Simulation summary

| Compound | Symmetry | Theory | Remark | Theoretical band gap in one spin channel [eV] |
|---|---|---|---|---|
| orthorhombic Ag2 Co1 F5 | Pbam | hybrid DFT (HSE06) | - | 3.98 |
| rhombohedral Br1 Cl4 Pu2 | R-3m | hybrid DFT (HSE06) | - | 5.96 |
| cubic C3 N6 Na5 | Im-3m | hybrid DFT (HSE06) | - | 4.93 |
| monoclinic Ag3 Cl2 F6 Pt1 | C2/m | hybrid DFT (HSE06) | - | 3.48 |
| rhombohedral Ag7 F12 Sc1 | R-3 | hybrid DFT (HSE06) | - | 3.40 |
| Li8GdO6 | R-3 | hybrid DFT (HSE06) | - | 7.27 |
| HoNiO3 | Pnma | hybrid DFT (HSE06) | 4f levels left out | 3.83 |
| orthorhombic Mn3 S8 Ta2 | Pbam | hybrid DFT (HSE06) | - | 1.44 |
| orthorhombic Ac1 Ba3 Mn2 O8 | Amm2 | hybrid DFT (HSE06) | - | 4.12 |
| triclinic La4 Mg1 Mn3 O12 | P-1 | hybrid DFT (HSE06) | - | 4.82 |